LaV4Cu3O12 (space group C2/m) was studied in PBE+U, where its energy of formation equals -2.20 eV per atom.